When Zr2HfPbSi2O12 (C2) is calculated with SevenNet-0 (machine-learned potential), the cell volume (Z = 2) is 768.2 Å³.
When monoclinic TlBr₃ (thallic bromide) (#12) is calculated with r²SCAN+rVV10, the unit cell volume (Z = 4) is 515.7 Å³.